DFT results

In5AlAs4P2 [P1] was studied in PBEsol, where its V/N equals 26.1 Å³/atom.

Tl3Ce3US8 [No. 166] was studied in r2SCAN+rVV10, where its local magnetic moment on Ce equals 0.98 Bohr magnetons and its local magnetic moment on U equals 1.90 Bohr magnetons.